Calculated properties

* Al2Ge3N4 in P21, #4: r2SCAN meta-GGA cell volume V 717.1 Å³, number of formula units Z 6
* AlZnYLa in Imm2, #44: HISS+SOC cell volume V (Z = 2) 203.8 Å³, volume per atom 25.47 Å³
* CoPd3Se2Te2 in P3m1, #156: MACE-MPA-0 (machine-learned potential) cell volume V 156.8 Å³, number of formula units Z 1
* K2Fr4I5Cl in P-3m1, #164: r2SCAN meta-GGA unit cell volume 634.0 Å³, number of formula units Z 1
* BaSrAg2Zn2 in P-3m1: HSE06 hybrid DFT cell volume V (6 atoms) 170.3 Å³, volume per atom 28.38 Å³
* V2KO4 in P21/m, #11: DFT (PBE) unit cell volume 190.1 Å³, number of formula units Z 2
* NbZnLi2O4 in P-6m2, #187: DFT (PBE) volume of the conventional unit cell (8 atoms) 90.59 Å³
* CdI2 in Ibam, #72: HSE06+D3 unit cell volume (12 atoms) 454.0 Å³, volume per atom 37.83 Å³
* SnBa2 in Pnma, #62: r2SCAN meta-GGA cell volume 532.9 Å³, number of atoms in the cell 12, volume per atom 44.41 Å³
* NiAs-type SnPt in P63/mmc, #194: BEEF-vdW cell volume 85.40 Å³, number of atoms in the cell 4
* ZrLi2Cl6 in P-31m, #162: r2SCAN meta-GGA volume of the unit cell 196.7 Å³, number of atoms in the cell 9
* In4PAs3 in Pmm2, #25: GFN1-xTB (tight binding) volume of the conventional unit cell 221.4 Å³, number of formula units Z 1, volume per atom 27.68 Å³
* V2SeS in Pmmn, #59: SevenNet-0 (machine-learned potential) unit cell volume 122.5 Å³, number of formula units Z 2
* Pu7GeCl12 in R-3: r²SCAN+U cell volume V (hexagonal axes, 60 atoms) 1991 Å³
* Ga2ZnCoLa in I-4m2, #119: DFT (PBEsol) cell volume (Z = 2) 179.7 Å³
* Al3GaB2As6 in P3m1, #156: r²SCAN+D3(BJ) cell volume V 234.3 Å³, number of formula units Z 1
* MgZrPd2 in Cmmm: DFT (PBEsol) unit cell volume 269.7 Å³, number of formula units Z 4
* W2HfO8 in C2/c, #15: r2SCAN meta-GGA unit cell volume 693.4 Å³, number of formula units Z 4
* PbSiCSn in P3m1, #156: DFT-LDA unit cell volume (12 atoms) 228.3 Å³
* NbTaO5 in P2/m, #10: DFT (PBE) unit cell volume 248.6 Å³, number of atoms in the cell 14
* La3Ir2PtZn3 in P-62m: r2SCAN meta-GGA cell volume 189.6 Å³, number of atoms in the cell 9
* Ge2Si3Se5 in P-1, #2: r²SCAN+rVV10 unit cell volume 1531 Å³, number of formula units Z 6, volume per atom 25.51 Å³
* Mg5Se3Te2 in R3m, #160: HSE06 hybrid DFT cell volume (hexagonal axes) 875.2 Å³, number of formula units Z 3
* NaBO2 in Cc: DFT (PBEsol) volume of the conventional unit cell (16 atoms) 210.6 Å³
* W5AlTa4 in P4/mmm, #123: r2SCAN meta-GGA unit cell volume 165.3 Å³, number of formula units Z 1
* Al6RhAgW4 in P-3m1, #164: DFT (PBEsol) unit cell volume (12 atoms) 173.4 Å³
* orthorhombic PtSi in Pnma, #62: SevenNet-l3i5 (machine-learned potential) conventional cell volume 123.1 Å³, number of atoms in the cell 8
* Al2ZnCu4Hf in P4/mmm, #123: HSE06 hybrid DFT conventional cell volume 114.0 Å³, number of formula units Z 1, volume per atom 14.25 Å³
* PdPtGe2 in Pmc21, #26: DFT (PBEsol) cell volume V (Z = 2) 128.1 Å³
* TiAg2BaSe4 in I222, #23: DFT (PBEsol) unit-cell volume 415.4 Å³, number of formula units Z 2
* Ni3Pd3CoMn in P-4m2, #115: PET-OMat-S (machine-learned potential) unit cell volume 103.6 Å³, number of atoms in the cell 8, volume per atom 12.94 Å³
* Cu2Pt3 in R-3m, #166: r2SCAN meta-GGA unit-cell volume (hexagonal axes, Z = 3) 209.6 Å³